According to r2SCAN, Sn2GeSi5 (Pm) has a unit-cell volume of 190.2 Å³, a number of atoms in the cell of 8 and a volume per atom of 23.77 Å³.
According to PBEsol, Nb2Ta3Mo4 (P-3m1) has a volume of the unit cell (Z = 1) of 147.9 Å³ and a volume per atom of 16.43 Å³.
At the BEEF-vdW level, hexagonal GaPtHf (No. 194) shows a unit cell volume (Z = 2) of 103.4 Å³ and a volume per atom of 17.24 Å³.
According to r2SCAN+rVV10, rhombohedral PaAgSe₃ (No. 161) has a unit cell volume (hexagonal axes, Z = 6) of 793.2 Å³.
At the PET-OMat-S (machine-learned potential) level, MnP-type WP shows a unit cell volume of 117.3 Å³ and a number of atoms in the cell of 8.
At the PBE level, cubic Pb₃SiGe₄ (No. 215) shows a cell volume (Z = 1) of 239.9 Å³.
At the PBEsol level, cubic CuCo₄Ta (No. 216) shows a unit cell volume of 276.0 Å³ and a number of formula units Z of 4.
According to r2SCAN, hexagonal CoTiGe (No. 189) (remark: doubtful: it relaxed to a cell whose proportions differ from the given one's by over 8%) has a cell volume of 124.5 Å³, a number of atoms in the cell of 9 and a volume per atom of 13.83 Å³.
According to MACE-MPA-0 (machine-learned potential), V3Ni (Pm-3n) has a cell volume of 100.7 Å³ and a number of atoms in the cell of 8.
According to PBE, Ti3SiO8 (R-3) has a volume of the conventional unit cell (hexagonal axes) of 332.3 Å³ and a number of formula units Z of 3.
According to rSCAN, CaCdO2 (P4/mmm) has a volume of the conventional unit cell (4 atoms) of 53.71 Å³.
According to MACE-MPA-0 (machine-learned potential), monoclinic YNa₂SbTe₄ (No. 10) has a unit cell volume of 258.7 Å³, a number of atoms in the cell of 8 and a volume per atom of 32.34 Å³.
At the r2SCAN level, trigonal AuPt₂Ca₆ (No. 162) shows a cell volume V of 292.4 Å³ and a number of formula units Z of 1.
According to PBEsol, cubic CdS (No. 216) has a unit cell volume (Z = 4) of 198.4 Å³.
At the PET-OMat-S+D3(BJ) (machine-learned potential) level, rhombohedral BiSbSeTe₂ (No. 160) shows a unit cell volume (hexagonal axes, Z = 3) of 459.3 Å³.
At the r2SCAN level, tetragonal InRuSc₂C (No. 123) shows a unit-cell volume (5 atoms) of 83.15 Å³.